First-principles data

Crystal & Space group & Theory & Superconducting temperature by isotropic Eliashberg theory in r2SCAN, with any correction for spin-orbit coupling [K] \\
\hline
MgNi$_{4}$P$_{3}$ & P4/mmm & isotropic Eliashberg theory in r2SCAN & 0.3 \\